First-principles data

Compound  Symmetry  Method  Remark  Result
Rh4MgSe8  F-43m  r²SCAN  -  unit cell volume 1155 Å³; number of atoms in the cell 52; volume per atom 22.22 Å³
Ga2Te3  Cc  r²SCAN  -  volume of the conventional unit cell 644.9 Å³; number of atoms in the cell 20
ScYO3  Pm-3m  PET-OMat-S (machine-learned potential)  -  volume of the unit cell 64.87 Å³; number of formula units Z 1
Lu6WO12  R-3  r²SCAN  -  unit cell volume (hexagonal axes) 734.2 Å³; number of formula units Z 3
GaCoFeV  P4_222  MACE-MPA-0 (machine-learned potential)  -  unit cell volume (Z = 4) 189.4 Å³; volume per atom 11.84 Å³
MnGe2Se4  Pnma  r²SCAN  -  volume of the unit cell 714.0 Å³; number of formula units Z 4
LiNaSiB3  P6_3mc  r²SCAN  -  volume of the conventional unit cell 333.6 Å³; number of formula units Z 4
CuGe3As4  Pmn2_1  r²SCAN  -  unit cell volume 361.4 Å³; number of atoms in the cell 16; volume per atom 22.58 Å³
RaBa2Br6  I4/mmm  r2SCAN+rVV10  -  unit-cell volume 691.4 Å³; number of atoms in the cell 18
PdPtGeSi  Pmc2_1  PET-OMAD-S (machine-learned potential)  -  volume of the unit cell 122.7 Å³; number of atoms in the cell 8; volume per atom 15.33 Å³
ZrTiO4  P2/c  GGA-PBEsol  -  cell volume 153.8 Å³; number of atoms in the cell 12; volume per atom 12.82 Å³
Zr2Sr3O7  I4/mmm  PET-OMat-S (machine-learned potential)  -  unit cell volume (Z = 2) 366.1 Å³
CSe2  P4_2/mnm  r2SCAN+D4  -  conventional cell volume (Z = 2) 187.2 Å³; volume per atom 31.20 Å³
Be2TmGe2  I4/mmm  r²SCAN  -  conventional cell volume (Z = 2) 153.6 Å³
ordered Cd0.75Hg0.25Se0.25S0.75  Amm2  MACE-MPA-0 (machine-learned potential)  -  unit cell volume 439.1 Å³; number of atoms in the cell 16
Pb7SeTe6  C2/m  GGA-PBEsol  -  cell volume (Z = 2) 914.7 Å³
HgCd2SSe2  P1  MACE-MPA-0 (machine-learned potential)  -  unit cell volume 349.7 Å³; number of formula units Z 2
hexagonal CdS  -  Stillinger-Weber (force field)  -  unit cell volume 99.33 Å³; number of atoms in the cell 4
Li4Mn3Fe3Sb2O16  P1  r2SCAN+U  -  volume of the conventional unit cell 293.7 Å³; number of atoms in the cell 28
MnZrP2S  P2_1/m  r2SCAN+rVV10  -  unit-cell volume 322.0 Å³; number of atoms in the cell 20
Ni3CoHf2Si4  Cm  GGA-PBEsol  -  volume of the conventional unit cell (Z = 2) 263.7 Å³
SnAg2S2Te  Cmc2_1  HSE  -  cell volume 660.6 Å³; number of formula units Z 4; volume per atom 27.53 Å³
MgBa2  I4/mmm  r²SCAN  -  volume of the conventional unit cell (6 atoms) 304.0 Å³
TiSi2O6  I-42d  HSE  -  unit-cell volume 662.0 Å³; number of atoms in the cell 36; volume per atom 18.39 Å³
MnBaPF  P4/nmm  r2SCAN+rVV10  -  unit-cell volume (8 atoms) 168.1 Å³
tetragonal PtS  -  GGA-PBEsol  -  cell volume (Z = 2) 73.23 Å³
PbIrRh3Dy  R3m  r²SCAN  -  unit cell volume (hexagonal axes, 18 atoms) 314.8 Å³
fcc Ir  Fm-3m  LAK  -  cell volume 58.49 Å³; number of atoms in the cell 4
Mn3Al2Hf  P4/mmm  PET-OMat-S (machine-learned potential)  doubtful: it relaxed to a cell whose proportions differ from the given one's by over 8%  volume of the unit cell (Z = 1) 84.15 Å³
A15 Mo3Ga  Pm-3n  r2SCAN0  -  conventional cell volume (8 atoms) 117.9 Å³
GaTl2Ni2  P-3m1  r²SCAN  -  conventional cell volume 98.30 Å³; number of atoms in the cell 5
K2LiCrH6  P-3m1  MS2  -  conventional cell volume (10 atoms) 138.7 Å³